Calculated properties

Within r²SCAN, the (110) surface of MgScNi in P4/mmm (9.0 Å film) is found to have a surface energy of 1.22 J/m2.
BaBi2O4 (100) in C2/m was studied in r2SCAN+rVV10, where its surface energy equals 0.18 J/m2.